Calculated properties

r2SCAN meta-GGA run on Hf₆IrTe₂ [P6̄2m] finished: 11 component of the elastic stiffness tensor in Voigt notation = 213 GPa, 12 component of the elastic stiffness tensor in Voigt notation = 99.4 GPa, 13 component of the elastic stiffness tensor in Voigt notation = 99.2 GPa, 33 component of the elastic stiffness tensor in Voigt notation = 203 GPa, 44 component of the elastic stiffness tensor in Voigt notation = 79.0 GPa
HSE06 + spin-orbit coupling run on K3NO4 [Pnma], holes (remark: The holes are so heavy that they may hop rather than move in bands, which the calculation assumes) finished: S at carrier concentration 1e+18 cm⁻³ and T = 600 K = 868 μV/K, S at carrier concentration 1e+19 cm⁻³ and T = 600 K = 669 μV/K, S at carrier concentration 1e+20 cm⁻³ and T = 600 K = 471 μV/K, S at carrier concentration 1e+21 cm⁻³ and T = 600 K = 271 μV/K
r2SCAN meta-GGA run on Zr₂VRu₅B₂ [P4/mbm] finished: principal EFG component V_zz at the Zr site = 5.61 ×10²¹ V/m², Zr quadrupolar asymmetry parameter η_Q = 0.71, magnitude of the Zr quadrupole coupling constant = 23.9 MHz, highest pure quadrupole resonance frequency of zirconium = 6.62 MHz, principal EFG component V_zz at the V site = -0.46 ×10²¹ V/m², V quadrupolar asymmetry parameter η_Q = 0.00
r2SCAN+U run on CuPtO₂ [Pmmm] finished: electronic density of states at the Fermi level N(E_F) = 0.33 per eV per atom